Calculated properties

r2SCAN run on Ba₆AgO₂ (space group C2/c) (remark: without scattering by electrons; metallic, and in good metals electrons carry most of the heat; the lattice part leaves out scattering by electrons, so may be too high) finished: a-axis lattice thermal conductivity at room temperature (r2SCAN, phonon BTE) = 0.49 W/mK, BTE-calculated b-direction phonon thermal conductivity κph at room temperature in r2SCAN = 0.45 W/mK, κL,c(300 K) from DFT (r2SCAN) + phonon BTE = 0.52 W/mK, average LTC at room temperature excluding isotope scattering, from r2SCAN Boltzmann transport calculations = 0.50 W/mK, largest principal value of the r2SCAN BTE lattice thermal conductivity tensor at room temperature = 0.56 W/mK
r2SCAN run on Hf₃Cu₂Ge₃ (space group Cmcm) finished: ε1 at 633 nm = 4.5, imaginary part of the dielectric constant at a wavelength of 633 nm = 20
r2SCAN run on AgBi₂RuO₆ (space group R3) finished: average frequency weighted by the Ag partial VDOS = 91 cm⁻¹, average frequency weighted by the Bi partial VDOS = 91 cm⁻¹, average frequency weighted by the Ru partial VDOS = 249 cm⁻¹, average frequency weighted by the O partial VDOS = 369 cm⁻¹
HSE06 run on GaAsO4 (space group C2221) finished: theoretical VBM–CBM gap = 5.41 eV
r²SCAN+rVV10 run on NbSnS₃Se (space group P3m1), fixed NbPtS₃Se cell finished: mean NN distance = 2.520 Å, mean Sn-site bond distance (CN = 6) = 2.520 Å
r2SCAN run on Sr₃Ag₂In₇ (space group R3̄m) finished: imaginary dielectric function ε2 (interband only) at 0.5 eV = 81, imaginary dielectric function ε2 (interband only) at 0.75 eV = 52, imaginary dielectric function ε2 (interband only) at 1 eV = 42, imaginary dielectric function ε2 (interband only) at 1.25 eV = 29, imaginary dielectric function ε2 (interband only) at 1.5 eV = 24, imaginary dielectric function ε2 (interband only) at 2 eV = 15
r2SCAN run on RuPt2Al4 (space group R-3m), -1% uniaxial strain along [0001] finished: average volume per atom = 15.0 A^3/atom
r2SCAN run on TmAsSe (space group Pnma) finished: Tm 5d projected DOS at the Fermi level (states/eV per Tm atom) = 0.003, As 4s projected DOS at the Fermi level (states/eV per As atom) = 0.003, As 4p projected DOS at the Fermi level (states/eV per As atom) = 0.018, Se 4p projected DOS at the Fermi level (states/eV per Se atom) = 0.002
PET-OMat-S (machine-learned potential) run on Ti3NbCu2 (space group P4/mmm) finished: enthalpy of formation = -0.03 eV atom⁻¹
r²SCAN+rVV10 with HSE06 band edges run on film of Hf₃Ge(100) on rhodium(III) oxide (100) (remark: this method failed a lab check: a barrier's change between two metals on one substrate) finished: Schottky barrier to the conduction band = 1.10 eV, Schottky barrier to the valence band = 1.46 eV
r2SCAN run on Hf4Co2In4Sn (space group P2/m) finished: theoretical VBM–CBM gap = 0.00 eV
r2SCAN run on PtCuAl₂ (space group Fm3̄m) finished: Drude plasma frequency = 7.45 eV, vF,rms = 11.8 ×10⁵ m/s, resistivity–mean free path product (ρλ) = 10.5 ×10⁻¹⁶ Ω m²
r2SCAN run on CaSc₄Al₅ (space group P4/mmm) finished: average volume of calcium atoms by Bader partitioning = 14.7 Å3, average volume of scandium atoms by Bader partitioning = 12.7 Å3, average volume of aluminum atoms by Bader partitioning = 27.4 Å3
r2SCAN run on Ca₂Au₃AlGe₄ (space group P4̄m2) finished: Vzz(Ca) = 1.42 ×10²¹ V/m², η of the EFG at Ca = 0.06, absolute value of eQV_zz/h at the calcium nucleus = 1.40 MHz, Ca NQR frequency ν_NQR (highest line) = 0.300 MHz, Vzz(Al) = -1.64 ×10²¹ V/m², η of the EFG at Al = 0.00
r2SCAN run on CaNi₅N₄ (space group P1̄) finished: enthalpy of formation = -0.15 eV atom⁻¹
r2SCAN run on Mg4PdGa (space group F-43m), (111) surface, another cut finished: specific surface energy = 0.92 J/m2